Formula  Space group  Functional  Remark  Result
Mg<sub>6</sub>PdPt<sub>5</sub>  Cmmm  DFT-r2SCAN  -  density of states at the Fermi level with spin-orbit coupling 0.21 per eV per atom
Sc6Cu5Au  Cmmm  DFT-r2SCAN  -  density of states at the Fermi level with spin-orbit coupling 0.64 per eV per atom
Y<sub>5</sub>PTe<sub>4</sub>  I4/mmm  r2SCAN+rVV10  -  density of states at the Fermi level with spin-orbit coupling 0.41 per eV per atom
Rh<sub>2</sub>IrPd  R-3m  DFT-r2SCAN  -  density of states at the Fermi level with spin-orbit coupling 1.22 per eV per atom
TaVCoPt  Pmmm  DFT-r2SCAN  -  density of states at the Fermi level with spin-orbit coupling 0.55 per eV per atom; atomisation energy per atom including spin-orbit effects 5.86 eV atom⁻¹
WCuAl<sub>2</sub>  Cmmm  DFT-r2SCAN  -  density of states at the Fermi level with spin-orbit coupling 0.36 per eV per atom; atomisation energy per atom including spin-orbit effects 4.74 eV atom⁻¹
Hf6SnSb  Pm-3  DFT-r2SCAN  -  density of states at the Fermi level with spin-orbit coupling 1.18 per eV per atom
Sr<sub>2</sub>Au<sub>2</sub>Pb  Cmmm  DFT-r2SCAN  -  density of states at the Fermi level with spin-orbit coupling 0.46 per eV per atom
Ho3Pt  Pnma  DFT-r2SCAN  4f levels left out  density of states at the Fermi level with spin-orbit coupling 0.93 per eV per atom
Ba<sub>6</sub>IrIn  C2/m  r2SCAN+rVV10  -  density of states at the Fermi level with spin-orbit coupling 0.83 per eV per atom
CaIrAl<sub>4</sub>  Pmma  DFT-r2SCAN  -  density of states at the Fermi level with spin-orbit coupling 0.25 per eV per atom; atomisation energy per atom including spin-orbit effects 4.45 eV atom⁻¹